Crystal & Space group & Theory & Result \\
\hline
Rb$_{4}$At$_{3}$Br & Cmmm & r2SCAN+rVV10 & number of 4p electrons per rubidium atom in filled states 6.0; barycentre of the filled part of the Rb 4p band referenced to the valence band edge E$_{v}$ -9.87 eV; number of 6p electrons per astatine atom in filled states 5.7; barycentre of the filled part of the At 6p band referenced to the valence band edge E$_{v}$ -0.59 eV; number of 4p electrons per bromine atom in filled states 5.8; barycentre of the filled part of the Br 4p band referenced to the valence band edge E$_{v}$ -1.35 eV \\
Y$_{4}$GaTe$_{3}$ & P2/c & r2SCAN+rVV10 & number of 5s electrons per tellurium atom in filled states 1.6; mean energy of the filled tellurium 5s states measured from the Fermi level -12.53 eV; number of 5p electrons per tellurium atom in filled states 4.5; mean energy of the filled tellurium 5p states measured from the Fermi level -4.17 eV \\
Ce$_{3}$CrN$_{6}$ & Cmc2$_{1}$ & r²SCAN & number of 5d electrons per cerium atom in filled states 1.7; barycentre of the filled part of the Ce 5d band referenced to the valence band edge E$_{v}$ -2.53 eV; number of 4f electrons per cerium atom in filled states 1.0; barycentre of the filled part of the Ce 4f band referenced to the valence band edge E$_{v}$ -0.96 eV; number of 3d electrons per chromium atom in filled states 4.1; barycentre of the filled part of the Cr 3d band referenced to the valence band edge E$_{v}$ -3.37 eV \\
RbVI3 & P63cm & r2SCAN+U+rVV10 & number of 4p electrons per rubidium atom in filled states 6.0; barycentre of the filled part of the Rb 4p band referenced to the valence band edge E$_{v}$ -10.92 eV; number of 3d electrons per vanadium atom in filled states 3.7; barycentre of the filled part of the V 3d band referenced to the valence band edge E$_{v}$ -0.84 eV; number of 5p electrons per iodine atom in filled states 5.5; barycentre of the filled part of the I 5p band referenced to the valence band edge E$_{v}$ -2.20 eV \\
MnPd3Cu2 & Cmmm & r²SCAN & number of 3d electrons per manganese atom in filled states 5.4; mean energy of the filled manganese 3d states measured from the Fermi level -3.14 eV; number of 4d electrons per palladium atom in filled states 9.5; mean energy of the filled palladium 4d states measured from the Fermi level -2.92 eV; number of 3d electrons per copper atom in filled states 9.8; mean energy of the filled copper 3d states measured from the Fermi level -2.13 eV \\
Mg2Ir5GaSi2 & P4/mbm & r²SCAN & number of 5d electrons per iridium atom in filled states 8.3; mean energy of the filled iridium 5d states measured from the Fermi level -3.05 eV; number of 4s electrons per gallium atom in filled states 1.2; mean energy of the filled gallium 4s states measured from the Fermi level -7.64 eV; number of 4p electrons per gallium atom in filled states 2.4; mean energy of the filled gallium 4p states measured from the Fermi level -4.16 eV \\
C$_{9}$H$_{8}$O$_{2}$S & P2$_{1}$ & r2SCAN+rVV10 & number of 2p electrons per carbon atom in filled states 2.9; barycentre of the filled part of the C 2p band referenced to the valence band edge E$_{v}$ -4.20 eV; number of 1s electrons per hydrogen atom in filled states 0.7; barycentre of the filled part of the H 1s band referenced to the valence band edge E$_{v}$ -5.62 eV; number of 2p electrons per oxygen atom in filled states 4.8; barycentre of the filled part of the O 2p band referenced to the valence band edge E$_{v}$ -3.00 eV \\
TaH$_{6}$C$_{2}$O$_{2}$Br$_{3}$ & P$\bar{1}$ & r2SCAN+rVV10 & number of 2p electrons per oxygen atom in filled states 4.7; barycentre of the filled part of the O 2p band referenced to the valence band edge E$_{v}$ -4.46 eV; number of 4p electrons per bromine atom in filled states 5.3; barycentre of the filled part of the Br 4p band referenced to the valence band edge E$_{v}$ -1.32 eV \\
Mg$_{8}$In$_{5}$Sn & I$\bar{4}$ & r²SCAN & number of 5p electrons per tin atom in filled states 3.6; mean energy of the filled tin 5p states measured from the Fermi level -2.24 eV \\
HfNb$_{8}$ & C2/m & r²SCAN & number of 5d electrons per hafnium atom in filled states 2.9; mean energy of the filled hafnium 5d states measured from the Fermi level -1.59 eV; number of 4d electrons per niobium atom in filled states 4.3; mean energy of the filled niobium 4d states measured from the Fermi level -1.64 eV \\
ErTeI & Pmmn & r2SCAN+rVV10 & number of 5d electrons per erbium atom in filled states 1.9; number of 5s electrons per tellurium atom in filled states 1.7; barycentre of the filled part of the Te 5s band referenced to the valence band edge E$_{v}$ -10.35 eV; number of 5p electrons per tellurium atom in filled states 4.6; barycentre of the filled part of the Te 5p band referenced to the valence band edge E$_{v}$ -1.86 eV; number of 5p electrons per iodine atom in filled states 5.3 \\
SbO(SO$_{4}$) & P$\bar{1}$ & r²SCAN & number of 2p electrons per oxygen atom in filled states 4.9; barycentre of the filled part of the O 2p band referenced to the valence band edge E$_{v}$ -3.95 eV \\